First-principles data

Task: estimate the r2SCAN+rVV10 result for HfS2 (0001) [P-3m1] with an ErSb (100) [Fm-3m] overlayer (remark: this method failed a lab check: work of separation).
Answer: work of separation 0.46 J/m²

Task: estimate the r2SCAN+rVV10 result for the Ag (111)–Hf-terminated SrHfO3 (010) interface (remark: this method failed a lab check: a work of adhesion's change between two substrates).
Answer: work of separation 0.92 J/m², work of adhesion (at most twice the metal's surface energy) 0.92 J/m² and contact angle 105 degrees

Q: What does r2SCAN+rVV10 give for R-3m RbLaO2(0001) on Fm-3m HfO2(111)?
A: The work of separation is 0.25 J/m², the shortest distance across is 3.32 Å and the interface dipole is -1.45 eV.

Task: estimate the r2SCAN+rVV10 result for Cr3Si (111) [Pm-3n] with a Cu3Sn (100) [Pmmn] overlayer.
Answer: work of separation 3.33 J/m², shortest distance across 2.41 Å and contact potential 0.54 eV

Q: What does r2SCAN+rVV10 give for Ia-3 Sc2O3(110) on Ia-3 Lu2O3(110)?
A: The work of separation is 3.33 J/m², the shortest distance across is 2.08 Å and the interface dipole is 0.742 eV.

Q: What does r2SCAN+rVV10 give for NaInSe2 (10-14) [R-3m] with a RbF (100) [Fm-3m] overlayer?
A: The work of separation is 0.411 J/m², the shortest distance across is 2.28 Å and the interface dipole is -1.68 eV.

Q: What does r2SCAN+rVV10 give for the Pd (001)–Pd-terminated PdCoO2 (0001) interface?
A: The work of separation is 3.98 J/m², the work of adhesion (at most twice the metal's surface energy) is 3.98 J/m², the contact angle is 26 degrees and the spacing is 2.21 Å.

Task: estimate the r2SCAN+rVV10 result for TaSe3 (001) [P21/m] with a TaN (10-10) [P-6m2] overlayer.
Answer: work of separation 0.41 J/m², shortest distance across 2.94 Å and contact potential -0.23 eV

Task: estimate the r2SCAN+rVV10 result for P2O5 (100) [Pnma] with a BaTiO3 (010) [Amm2] overlayer.
Answer: work of separation 1.18 J/m², shortest distance across 1.50 Å and interface dipole -2.17 eV

Q: What does r2SCAN+rVV10 give for Y2Ti2O7 (110) [Fd-3m] with a GaSb (110) [F-43m] overlayer?
A: The work of separation is 0.420 J/m², the shortest distance across is 1.90 Å and the interface dipole is 1.39 eV.

Task: estimate the r2SCAN+rVV10 result for ScSb (100) [Fm-3m] with a Ni2Si (001) [Pnma] overlayer.
Answer: work of separation 2.13 J/m², shortest distance across 2.49 Å and contact potential 0.47 eV

Task: estimate the r2SCAN+rVV10 result for Fd-3m La2Zr2O7(110) on P-4m2 CdZnTe2(100) [zincblende (110)].
Answer: work of separation 0.479 J/m², shortest distance across 1.92 Å and interface dipole -1.26 eV

Q: What does r2SCAN+rVV10 give for Au(111) on Ti-ended PbTiO3(100) (tetragonal perovskite structure) (remark: this method failed a lab check: a work of adhesion's change between two substrates)?
A: The work of separation is 0.810 J/m², the work of adhesion (at most twice the metal's surface energy) is 0.809 J/m² and the contact angle is 110 degrees.

Q: What does r2SCAN+rVV10 give for TeO3 (0001) [R-3c] with a MgBr2 (0001) [P-3m1] overlayer?
A: The work of separation is 0.214 J/m², the shortest distance across is 3.00 Å and the interface dipole is -0.867 eV.

Task: estimate the r2SCAN+rVV10 result for InP (110) [F-43m] with a CuAlS2 (110) [I-42d] overlayer.
Answer: work of separation 0.651 J/m², shortest distance across 2.42 Å and interface dipole 0.619 eV

Task: estimate the r2SCAN+rVV10 result for ZnTe (110) [F-43m] with an Y2Si2O7 (110) [C2/m] overlayer.
Answer: work of separation 0.382 J/m², shortest distance across 2.01 Å and interface dipole -0.905 eV

Task: estimate the r2SCAN+rVV10 result for Te2SO7 (110) [Pmn21] with a NiF2 (101) [P42/mnm] overlayer, lattice match 2.
Answer: work of separation 0.708 J/m², shortest distance across 1.95 Å and interface dipole 0.455 eV

Task: estimate the r2SCAN+rVV10 result for CaO2 (001) [I4/mmm] with a ZrO2 (001) [P42/nmc] overlayer.
Answer: work of separation 0.68 J/m², shortest distance across 2.16 Å and interface dipole 0.81 eV

Task: estimate the r2SCAN+rVV10 result for Mg (0001) [P63/mmc] with a LaGa2 (0001) [P6/mmm] overlayer.
Answer: work of separation 1.74 J/m², shortest distance across 2.75 Å and contact potential 0.499 eV

Q: What does r2SCAN+rVV10 give for GdTaO4 (010) [P2/c] with an Ag (111) [Fm-3m] overlayer (remark: this method failed a lab check: work of separation)?
A: The work of separation is 0.578 J/m².

Task: estimate the r2SCAN+rVV10 result for CaS (100) [Fm-3m] with an YSi2 (001) [I41/amd] overlayer (remark: this method failed a lab check: work of separation).
Answer: work of separation 0.591 J/m²

Task: estimate the r2SCAN+rVV10 result for V5Si3 (110) [I4/mcm] with a Ru7B3 (11-20) [P63mc] overlayer.
Answer: work of separation 5.62 J/m², shortest distance across 2.21 Å and contact potential 0.90 eV

Task: estimate the r2SCAN+rVV10 result for BaSnO3 (110) [Pm-3m] with a GeS (001) [Pnma] overlayer.
Answer: work of separation 0.68 J/m², shortest distance across 1.83 Å and interface dipole -0.49 eV

Task: estimate the r2SCAN+rVV10 result for VIr3 (100) [Pm-3m] with a TiSi (001) [Pnma] overlayer.
Answer: work of separation 4.95 J/m², shortest distance across 2.35 Å and contact potential -1.28 eV